With BLYP, we obtain for BPSe4 in I-4 a cell volume V of 317.0 Å³ and a number of atoms in the cell of 12.
Calculations on Mo3Ni2Pt4 in C2/m with DFT (r2SCAN) yield a unit cell volume (Z = 2) of 256.5 Å³.
With DFT (PBEsol), we obtain for Ru in Fm-3m a volume of the conventional unit cell of 53.52 Å³ and a number of atoms in the cell of 4.
With DFT (r2SCAN), we obtain for CdAlPS in R3m a unit cell volume (hexagonal axes) of 269.8 Å³, a number of atoms in the cell of 12 and a volume per atom of 22.48 Å³.